DFT results

tetragonal B3N2As (space group No. 119); DFT-PBEsol; cell volume per atom: 8.1 A^3/atom